DFT results

At the r2SCAN+rVV10 level, Ag2BaSiTe4 (space group I222) shows an energy above hull (E_hull) of 13 meV per atom, an E_coh per atom of 3.54 eV atom⁻¹, a density of states at the Fermi level of 0.019 per eV per atom, a γ_bare of 0.40 mJ/(mol K²), a ρ_calc of 5.88 g/cm³ and a formation energy with SOC of -0.606 eV atom⁻¹.

At the r2SCAN level, Fr5IrO6 (space group C2/m) shows an energy above hull (E_hull) of 14 meV per atom, a density of states at the Fermi level of 0.44 per eV per atom, a γ_bare of 12.5 mJ/(mol K²), a ρ_calc of 8.27 g/cm³ and a formation energy with SOC of -1.215 eV atom⁻¹.